Simulation summary

With HSE06, we obtain for F on O's site next to a vacancy of O in β-Ga2O3 (space group C2/m) a total magnetization for charge state q = +3 of 0 μ_B and a total magnetization for charge state q = +1 of 0 μ_B.